Cl₄Cs₂F₂Ti (space group C2/m, No. 12) by DFT (r2SCAN) -> cell volume V 517.9 Å³, number of atoms in the cell 18